Computed values

LuSF (P6₃mc); DFT (PBE); unit cell volume (12 atoms) 225.0 Å³